First-principles data

FeIr6Ga (P4/mmm), 193Ir Mössbauer spectrum by DFT-r2SCAN -> mean isomer shift δ with respect to metallic iridium 0.07 mm/s
MnNi$_2$Ir (No. 123) by DFT-r2SCAN -> Ni NQCC (absolute value) 6.70 MHz, highest Ni NQR frequency 3.35 MHz
Hf$_4$TaIn$_3$ (No. 139) by DFT-r2SCAN -> elastic stiffness constant C$_{11}$ 150 GPa, elastic stiffness constant C$_{12}$ 110 GPa, elastic stiffness constant C$_{13}$ 88.8 GPa, elastic stiffness constant C$_{33}$ 163 GPa, elastic stiffness constant C$_{44}$ 86.1 GPa, elastic stiffness constant C$_{66}$ 81.0 GPa
TiP$_2$S$_6$ (No. 84) by DFT-r2SCAN -> in-plane (ab) hole effective mass 1.7 m₀, m$_h$* along c 0.38 m₀
stannite Cu$_2$CdGeSe$_4$ (No. 121), Tm-for-Cd substitution by r2SCAN with HSE06 band edges (remark: 4f levels left out) -> (+1/0) defect level above the top of the valence band 0.84 eV, (+1/0) defect level below the bottom of the conduction band 0.01 eV
Ta$_4$NbMn$_5$ (No. 123) by DFT-r2SCAN -> Ta 5d projected DOS at the Fermi level (states/eV per Ta atom) 0.13, Nb 4d projected DOS at the Fermi level (states/eV per Nb atom) 0.16, Mn 3d projected DOS at the Fermi level (states/eV per Mn atom) 0.22
PtTi$_4$S$_8$ (No. 12) by DFT-r2SCAN -> bare Drude plasma energy 1.95 eV, minimum Drude plasma frequency over polarization directions 1.59 eV, lowest plasmon energy ħω_pl 7.77 eV, solar absorptance of an opaque sample 57 %, luminous transmittance T$_{lum}$ for a 10 nm thin film 44 %, hyperbolic window width 0.00 eV
Na3Pa2NpSe6 (C2/m), 237Np Mössbauer spectrum by r2SCAN+rVV10 -> Np Mössbauer isomer shift with respect to NpAl$_2$ 22 mm/s
CdZn$_3$S$_2$Se$_2$ (No. 6) by DFT-HSE06 -> lowest optical-branch frequency at the BZ center (negative for an imaginary mode) 50.92 1/cm
Sr2Sn (Pnma), In on Sn's site, in the growth that favours it most by r2SCAN with HSE06 band edges -> formation energy with the Fermi level at midgap 0.15 eV
ThTiSi$_3$ (No. 194) by DFT-r2SCAN -> Th 6d projected DOS at the Fermi level (states/eV per Th atom) 0.31, Th 5f projected DOS at the Fermi level (states/eV per Th atom) 0.39, Ti 3d projected DOS at the Fermi level (states/eV per Ti atom) 1.16, Si 3p projected DOS at the Fermi level (states/eV per Si atom) 0.18
CoVSe$_2$ (No. 115) by r2SCAN+rVV10 -> magnetic moment 0.00 μB per atom
Na$_2$BrF$_8$ (No. 12) by DFT-r2SCAN -> Br NQCC (absolute value) 9.12 MHz, highest Br NQR frequency 4.62 MHz
TaNb3N4 (Cm) by DFT-r2SCAN -> average N-site bond length (6 nearest neighbors) 2.233 angstrom
RbGaPH (No. 156) by DFT-PBEsol -> lowest optical-branch frequency at the BZ center (negative for an imaginary mode) 84.01 1/cm, direction-averaged optical dielectric constant 6.783, static refractive index n(0) averaged over directions 2.604
Ag$_6$Au$_3$In$_2$ (No. 12) by DFT-r2SCAN -> elastic stiffness constant C$_{44}$ 35.3 GPa, elastic stiffness constant C$_{55}$ 21.4 GPa, elastic stiffness constant C$_{66}$ 39.5 GPa, elastic stiffness constant C$_{15}$ -14.2 GPa, elastic stiffness constant C$_{25}$ 2.3 GPa, elastic stiffness constant C$_{35}$ 13.0 GPa
ScMnNiP2 (I-4m2) by DFT-r2SCAN -> volume 13.6 Å^3/atom
CoSi2 on Ga2AsSb(001) by DFT-r2SCAN -> interfacial energy 1.74 J/m²
MnCrO$_3$ (No. 2) by r2SCAN+U and HSE06 -> static dielectric constant κ 12.1
LuTaO$_4$ (No. 36) by DFT-PBEsol -> ΔE$_f$ -3.22 eV per atom
Nb$_2$VAlB$_8$ (No. 191) by DFT-r2SCAN -> mean Bader basin volume V$_{Bader}$ of Nb 11.6 Å3, mean Bader basin volume V$_{Bader}$ of V 8.1 Å3, mean Bader basin volume V$_{Bader}$ of Al 4.2 Å3, mean Bader basin volume V$_{Bader}$ of B 8.6 Å3
MgPdAgIn (No. 216) by DFT-r2SCAN -> electron-phonon resistivity at 300 K 6.2 μΩ·cm
Ag$_3$VS$_2$Te$_2$ (No. 35) by PET-MAD-S 1.6 (machine-learned potential) -> ΔE$_f$ -0.36 eV per atom
Pb$_2$CdSnSe$_2$S$_2$ (No. 6), 3/3 SL by DFT-PBEsol -> ΔE$_f$ -0.49 eV per atom